DFT results

* orthorhombic TiTaAl4 [Cmcm]: PBEsol cell volume (Z = 4) 376.0 Å³
* rhombohedral Ti9In3H2 [R-3m]: r2SCAN unit-cell volume (hexagonal axes) 650.2 Å³, number of formula units Z 3
* orthorhombic Pt2TlIn [Pmmn]: r2SCAN conventional cell volume 168.6 Å³, number of atoms in the cell 8
* rhombohedral KLaAg2I6 [R3]: PET-OMAD-S+D3(BJ) (machine-learned potential) cell volume V (hexagonal axes) 1049 Å³, number of formula units Z 3
* trigonal CoAuSn2 [P-3m1]: PBEsol unit cell volume (4 atoms) 75.76 Å³, volume per atom 18.94 Å³
* trigonal KAuBiBr [P-3m1]: r2SCAN cell volume V (Z = 2) 339.8 Å³
* Pt6PbAl [P4/mmm]: r2SCAN cell volume (Z = 1) 128.0 Å³, volume per atom 16.00 Å³
* monoclinic Nb2W2Mo3 [C2/m]: r2SCAN unit cell volume (Z = 2) 228.1 Å³
* monoclinic Rb2TcI4Br2 [C2/m]: r²SCAN+rVV10 cell volume (Z = 2) 661.1 Å³
* tetragonal Mo2RuCu [P4mm]: PBEsol unit cell volume 55.83 Å³, number of atoms in the cell 4
* Co8NbRh15S32 [Cm]: r2SCAN unit cell volume (112 atoms) 1894 Å³
* monoclinic Hg2CdO2 [C2/m]: r2SCAN volume of the conventional unit cell 172.0 Å³, number of formula units Z 2
* orthorhombic SrCdOTe [Cmcm]: SevenNet-l3i5 (machine-learned potential) cell volume (16 atoms) 393.9 Å³
* tetragonal CaMn2Sn2 [I4/mmm]: HSE06 conventional cell volume 248.3 Å³, number of formula units Z 2, volume per atom 24.83 Å³
* orthorhombic KLi4Sb4 [Immm]: r²SCAN+rVV10 conventional cell volume (Z = 2) 418.3 Å³, volume per atom 23.24 Å³
* tetragonal BaCuTeF [P4/nmm]: r²SCANh unit cell volume (8 atoms) 184.2 Å³
* Mn4Co5 [I4/mmm]: r2SCAN unit cell volume (18 atoms) 218.8 Å³, volume per atom 12.16 Å³
* tetragonal CsK2Cu2Cl7 [I4/mmm]: r²SCAN+rVV10 volume of the unit cell 587.5 Å³, number of atoms in the cell 24, volume per atom 24.48 Å³
* monoclinic Sc3Y2Al3N8 [Cm]: r2SCAN cell volume V 366.8 Å³, number of formula units Z 2
* trigonal W2B3 [P-3m1]: r2SCAN cell volume V (5 atoms) 51.30 Å³
* tetragonal Sn3C2 [I-4m2]: SevenNet-0 (machine-learned potential) volume of the unit cell (20 atoms) 383.4 Å³
* BaSbBiO6 [P312]: r²SCAN0+SOC unit cell volume 146.3 Å³, number of formula units Z 1, volume per atom 16.26 Å³
* rhombohedral LaPb2TaO6 [R3]: PBEsol unit cell volume (hexagonal axes, 30 atoms) 468.7 Å³, volume per atom 15.62 Å³
* orthorhombic ZnSnPAs [I2_12_12_1]: LDA cell volume (Z = 4) 375.2 Å³
* tetragonal Na2BeTiS4 [I-4]: r2SCAN unit cell volume (Z = 2) 353.6 Å³
* rhombohedral AuCd2Ga [R3m]: r2SCAN cell volume V (hexagonal axes) 260.7 Å³, number of formula units Z 3
* orthorhombic CoTi6N4 [Cmcm]: r2SCAN unit cell volume 478.3 Å³, number of atoms in the cell 44
* tetragonal PbBiS2F [P4/nmm]: optB86b-vdW unit cell volume (Z = 2) 227.2 Å³, volume per atom 22.72 Å³
* monoclinic CoCdO3 [C2/c]: SevenNet-l3i5 (machine-learned potential) unit cell volume (40 atoms) 465.0 Å³
* tetragonal Si2GeSn [P-4m2]: LDA volume of the unit cell 94.17 Å³, number of formula units Z 1
* hexagonal Pd5AgSn3 [P6_3/mcm]: r2SCAN unit cell volume (18 atoms) 307.8 Å³
* cubic W15Ga [Pm-3m]: r2SCAN unit-cell volume 253.1 Å³, number of formula units Z 1, volume per atom 15.82 Å³